crystal, space group, method, result
Mg2InGa8, P4/mmm, r²SCAN, states at the Fermi level per eV per atom of its element (In 5s) 0.12; states at the Fermi level per eV per atom of its element (In 5p) 0.24; states at the Fermi level per eV per atom of its element (Ga 4s) 0.10; states at the Fermi level per eV per atom of its element (Ga 4p) 0.27
BaCoPuS₃, No. 63, r²SCAN, states at the Fermi level per eV per atom of its element (Ba 5d) 0.040; states at the Fermi level per eV per atom of its element (Co 3d) 0.65; states at the Fermi level per eV per atom of its element (Pu 6d) 0.13; states at the Fermi level per eV per atom of its element (Pu 5f) 0.54; states at the Fermi level per eV per atom of its element (S 3p) 0.032
Li₂Rh₂P, No. 127, r²SCAN, states at the Fermi level per eV per atom of its element (Rh 4d) 0.40; states at the Fermi level per eV per atom of its element (P 3p) 0.29
Rb3Pb4F12, Im-3, r²SCAN, states at the Fermi level per eV per atom of its element (Pb 6s) 0.31; states at the Fermi level per eV per atom of its element (Pb 6p) 0.026; states at the Fermi level per eV per atom of its element (F 2p) 0.14
La₃Ir₂Si₃, No. 63, r²SCAN, states at the Fermi level per eV per atom of its element (La 5d) 0.64; states at the Fermi level per eV per atom of its element (La 4f) 0.090; states at the Fermi level per eV per atom of its element (Ir 5d) 0.50; states at the Fermi level per eV per atom of its element (Si 3p) 0.48
Sr₂Au₆Ga, No. 225, r²SCAN, states at the Fermi level per eV per atom of its element (Sr 4d) 0.31; states at the Fermi level per eV per atom of its element (Au 5d) 0.051; states at the Fermi level per eV per atom of its element (Ga 4s) 0.11; states at the Fermi level per eV per atom of its element (Ga 4p) 0.28
CoNi₅, No. 12, r²SCAN, states at the Fermi level per eV per atom of its element (Co 3d) 0.99; states at the Fermi level per eV per atom of its element (Ni 3d) 0.87
Mg4RhIrSn2, P-6m2, r²SCAN, states at the Fermi level per eV per atom of its element (Rh 4d) 0.41; states at the Fermi level per eV per atom of its element (Ir 5d) 0.39; states at the Fermi level per eV per atom of its element (Sn 5s) 0.037; states at the Fermi level per eV per atom of its element (Sn 5p) 0.51
LaMo2Ge2C, P4/mmm, r²SCAN, states at the Fermi level per eV per atom of its element (La 5d) 0.32; states at the Fermi level per eV per atom of its element (La 4f) 0.12; states at the Fermi level per eV per atom of its element (Mo 4d) 0.86; states at the Fermi level per eV per atom of its element (Ge 4s) 0.015; states at the Fermi level per eV per atom of its element (Ge 4p) 0.20; states at the Fermi level per eV per atom of its element (C 2p) 0.19
Ba₃Ru(CN)₃, No. 176, r²SCAN, states at the Fermi level per eV per atom of its element (Ba 5d) 0.30; states at the Fermi level per eV per atom of its element (Ru 4d) 0.022; states at the Fermi level per eV per atom of its element (C 2p) 0.14; states at the Fermi level per eV per atom of its element (N 2p) 0.15
Sr2NiGa3Ge4, P-4m2, r²SCAN, states at the Fermi level per eV per atom of its element (Sr 4d) 0.20; states at the Fermi level per eV per atom of its element (Ni 3d) 0.57; states at the Fermi level per eV per atom of its element (Ga 4s) 0.069; states at the Fermi level per eV per atom of its element (Ga 4p) 0.16; states at the Fermi level per eV per atom of its element (Ge 4s) 0.058; states at the Fermi level per eV per atom of its element (Ge 4p) 0.27
ZrNb₃B₄, No. 25, r²SCAN, states at the Fermi level per eV per atom of its element (Zr 4d) 0.33; states at the Fermi level per eV per atom of its element (Nb 4d) 0.45; states at the Fermi level per eV per atom of its element (B 2p) 0.048
BaCaPd, No. 51, r²SCAN+rVV10, states at the Fermi level per eV per atom of its element (Ba 5d) 0.50; states at the Fermi level per eV per atom of its element (Ca 3d) 0.12; states at the Fermi level per eV per atom of its element (Pd 4d) 0.038
LaYGe₂, No. 38, r²SCAN, states at the Fermi level per eV per atom of its element (La 5d) 0.73; states at the Fermi level per eV per atom of its element (La 4f) 0.071; states at the Fermi level per eV per atom of its element (Y 4d) 0.82; states at the Fermi level per eV per atom of its element (Ge 4s) 0.014; states at the Fermi level per eV per atom of its element (Ge 4p) 0.22
Ca₃In₃Al, No. 12, r²SCAN, states at the Fermi level per eV per atom of its element (Ca 3d) 0.41; states at the Fermi level per eV per atom of its element (In 5s) 0.036; states at the Fermi level per eV per atom of its element (In 5p) 0.63; states at the Fermi level per eV per atom of its element (Al 3p) 0.26
Zn₂Al₂Sn, No. 139, r²SCAN, states at the Fermi level per eV per atom of its element (Zn 3d) 0.015; states at the Fermi level per eV per atom of its element (Al 3p) 0.34; states at the Fermi level per eV per atom of its element (Sn 5s) 0.11; states at the Fermi level per eV per atom of its element (Sn 5p) 0.51